Calculated properties

compound & space group & case & functional & remark & lowest plasmon energy ħω_p (highest-conductivity or averaged polarization) [eV] \\
\hline
Y$_4$SnTe$_3$ & #65 & wavelength: 300, thickness: 10 & r²SCAN, for the best-conducting or the mean polarisation & above a zero of ε1 at 1.38 eV that is too damped to count & 16.10 \\
BaOsSi & #129 & - & r²SCAN, for the best-conducting or the mean polarisation & above a zero of ε1 at 1.47 eV that is too damped to count & 10.13 \\
Y$_{15}$Bi$_4$Mg$_5$AsSe$_{15}$ & #123 & - & r²SCAN+rVV10, for the best-conducting or the mean polarisation & above a zero of ε1 at 1.81 eV that is too damped to count & 15.89 \\
ZrRhCu & #63 & wavelength: 633, thickness: 10 & PBEsol, for the best-conducting or the mean polarisation & above a zero of ε1 at 1.28 eV that is too damped to count & 14.14 \\
CuZnSe$_2$ & #156 & - & r²SCAN, for the best-conducting or the mean polarisation & - & 1.83 \\
TmCu2Ge2 & I4/mmm & - & r²SCAN, for the best-conducting or the mean polarisation & above a zero of ε1 at 0.82 eV that is too damped to count & 16.57 \\
Rh$_2$In$_5$ & #12 & - & r²SCAN, for the best-conducting or the mean polarisation & - & 12.54 \\
Ta$_3$Si$_2$ & #127 & - & r²SCAN, for the best-conducting or the mean polarisation & above a zero of ε1 at 1.38 eV that is too damped to count & 21.12 \\
cubic antiperovskite La$_3$AlN & - & - & r²SCAN, for the best-conducting or the mean polarisation & above a zero of ε1 at 0.56 eV that is too damped to count & 11.35 \\
ZnSbAs & R3m & - & r²SCAN, for the best-conducting or the mean polarisation & - & 16.28 \\
MgAl$_2$Zr$_7$N$_{11}$ & #8 & - & r²SCAN, for the best-conducting or the mean polarisation & above a zero of ε1 at 1.75 eV that is too damped to count & 15.79 \\
Ti$_5$C$_4$N & #166 & - & r²SCAN+rVV10, for the best-conducting or the mean polarisation & above a zero of ε1 at 1.15 eV that is too damped to count & 12.21 \\
Sc$_3$O$_4$ & #221 & - & r²SCAN, for the best-conducting or the mean polarisation & - & 2.04 \\
NiAs-type RhTe & - & - & r²SCAN, for the best-conducting or the mean polarisation & above a zero of ε1 at 3.02 eV that is too damped to count & 7.03 \\